First-principles data

AlBaGa₄Mg₂ in R3̄m, #166 by r2SCAN meta-GGA -> small-sphere absorption in water over the 400–700 nm range 9.2 μm²/μm³, small-sphere absorption in water over the 700–1350 nm range 2.4 μm²/μm³
SrRh2O4 in P2/c by r2SCAN meta-GGA -> crystallographic density D_x 6.36 g cm⁻³, energy relative to the most stable decomposition products 16 meV/atom, E_coh per atom 5.02 eV per atom